Simulation summary

According to DFT (r2SCAN), ScGe2SbTe5 (Cm) has a volume of the unit cell (18 atoms) of 554.6 Å³.
According to DFT-LDA, Sr2YS3 (P-3m1) has a volume of the unit cell (Z = 1) of 139.7 Å³.
According to DFT (r2SCAN), Ca2AuGa5 (Amm2) has a volume of the unit cell of 332.5 Å³, a number of atoms in the cell of 16 and a volume per atom of 20.78 Å³.
At the PET-OMat-S (machine-learned potential) level, Ga3PAs2 (Pm) shows a volume of the unit cell of 273.5 Å³, a number of formula units Z of 2 and a volume per atom of 22.79 Å³.
According to hybrid DFT (HSE06), Ba2SeH2 (I4/mmm) has a volume of the unit cell of 241.9 Å³, a number of formula units Z of 2 and a volume per atom of 24.19 Å³.
At the PET-OMat-S (machine-learned potential) level, ilmenite-type ZnGeO3 (R-3) shows a volume of the unit cell (hexagonal axes, 30 atoms) of 310.2 Å³.
According to DFT (PBE), CaF2-type nickel disilicide has a volume of the unit cell (Z = 4) of 161.8 Å³ and a volume per atom of 13.48 Å³.
At the vdW-DF3-opt2 level, NbV2 (Fd-3m) shows a volume of the unit cell (Z = 8) of 357.3 Å³.
According to r²SCAN0, L10 FePt (P4/mmm) has a volume of the unit cell (2 atoms) of 28.52 Å³.
According to hybrid DFT (HSE06), RbBaIn2(PO4)3 (P213) has a volume of the unit cell of 1070 Å³, a number of formula units Z of 4 and a volume per atom of 14.08 Å³.
According to DFT (PBEsol), Ba3SrAu2O (Cmmm) has a volume of the unit cell (28 atoms) of 874.9 Å³.
According to MACE-MPA-0 (machine-learned potential), BaSrCaMgSi2O8 (P3m1) has a volume of the unit cell (14 atoms) of 184.9 Å³ and a volume per atom of 13.21 Å³.
At the DFT (r2SCAN) level, BaCaN4 (C2/m) shows a volume of the unit cell (12 atoms) of 187.7 Å³.
According to DFT (PBE), hexagonal close-packed niobium has a volume of the unit cell of 37.11 Å³, a number of atoms in the cell of 2 and a volume per atom of 18.56 Å³.
At the DFT (r2SCAN) level, NaF3 (P-3) shows a volume of the unit cell of 297.6 Å³ and a number of atoms in the cell of 24.
At the DFT (r2SCAN) level, RuB2-type osmium diboride shows a volume of the unit cell of 54.90 Å³ and a number of formula units Z of 2.
At the PET-OMAD-S (machine-learned potential) level, Ga4As3N (P-43m) shows a volume of the unit cell of 155.2 Å³ and a number of atoms in the cell of 8.
At the N12 level, HfPdSb (P-62m) shows a volume of the unit cell (Z = 3) of 168.9 Å³ and a volume per atom of 18.76 Å³.
At the r²SCAN+U level, ZnCoFe4O8 (R3m) shows a volume of the unit cell (hexagonal axes, 42 atoms) of 449.8 Å³.
According to DFT (r2SCAN), LuMg2SbO6 (R3) has a volume of the unit cell (hexagonal axes) of 344.1 Å³ and a number of atoms in the cell of 30.
According to WC, TaHf3C4 (Pm-3m) has a volume of the unit cell of 95.45 Å³ and a number of atoms in the cell of 8.
According to MEAM (force field), L12 TiNi3 has a volume of the unit cell of 47.95 Å³ and a number of formula units Z of 1.
At the r²SCAN+rVV10 level, Cu3TiTe4 (P-43m) shows a volume of the unit cell of 201.1 Å³, a number of atoms in the cell of 8 and a volume per atom of 25.14 Å³.
At the PBE+D3 level, wurtzite AlN (P63mc) shows a volume of the unit cell of 42.10 Å³, a number of formula units Z of 2 and a volume per atom of 10.53 Å³.